Calculated properties

K2Sb4O11 (C2/m) was studied in r²SCAN, where its highest phonon frequency ω_max equals 856 1/cm, its centroid of the phonon DOS equals 365 1/cm, its Debye temperature θ_D from the average phonon frequency equals 701 K, its width of the largest phonon bandgap equals 0 1/cm, its zero-point energy correction equals 68.0 meV per atom and its gravimetric heat capacity at constant volume (298 K) equals 0.429 J/g·K.
NASICON-type RbHf2(PO4)3 was studied in r²SCAN, where its highest phonon frequency ω_max equals 1229 1/cm, its centroid of the phonon DOS equals 469 1/cm, its Debye temperature θ_D from the average phonon frequency equals 900 K, its width of the largest phonon bandgap equals 364 1/cm, its zero-point energy correction equals 87.3 meV per atom and its gravimetric heat capacity at constant volume (298 K) equals 0.413 J/g·K.
Within r2SCAN+U, Co2(SeO3)F2 (#62) is found to have a highest phonon frequency ω_max of 832 1/cm, a centroid of the phonon DOS of 323 1/cm, a Debye temperature θ_D from the average phonon frequency of 619 K, a width of the largest phonon bandgap of 89 1/cm, a zero-point energy correction of 60.0 meV per atom and a gravimetric heat capacity at constant volume (298 K) of 0.564 J/g·K.
AgVO3 (#11) was studied in r²SCAN, where its highest phonon frequency ω_max equals 915 1/cm, its highest zone-center longitudinal optical phonon frequency equals 911 1/cm, its centroid of the phonon DOS equals 343 1/cm, its Debye temperature θ_D from the average phonon frequency equals 659 K, its width of the largest phonon bandgap equals 52 1/cm and its zero-point energy correction equals 63.8 meV per atom.
BaSm2PtO5 (#127) was studied in r²SCAN, where its highest phonon frequency ω_max equals 728 1/cm, its centroid of the phonon DOS equals 272 1/cm, its Debye temperature θ_D from the average phonon frequency equals 522 K, its width of the largest phonon bandgap equals 128 1/cm, its zero-point energy correction equals 50.6 meV per atom and its gravimetric heat capacity at constant volume (298 K) equals 0.264 J/g·K.
Within r²SCAN, karrooite (MgTi2O5) (#63) is found to have a highest phonon frequency ω_max of 904 1/cm, a highest zone-center longitudinal optical phonon frequency of 904 1/cm, a centroid of the phonon DOS of 400 1/cm, a Debye temperature θ_D from the average phonon frequency of 766 K, a width of the largest phonon bandgap of 0 1/cm and a zero-point energy correction of 74.3 meV per atom.
Within r2SCAN+rVV10, Bi4VTe7 (#164) is found to have a highest phonon frequency ω_max of 186 1/cm, a highest zone-center longitudinal optical phonon frequency of 179 1/cm, a centroid of the phonon DOS of 91 1/cm, a Debye temperature θ_D from the average phonon frequency of 175 K, a width of the largest phonon bandgap of 9 1/cm and a zero-point energy correction of 16.9 meV per atom.
K3Tl3SnO8 (#166) was studied in r²SCAN, where its highest phonon frequency ω_max equals 530 1/cm, its centroid of the phonon DOS equals 258 1/cm, its Debye temperature θ_D from the average phonon frequency equals 495 K, its width of the largest phonon bandgap equals 21 1/cm, its zero-point energy correction equals 48.0 meV per atom and its gravimetric heat capacity at constant volume (298 K) equals 0.328 J/g·K.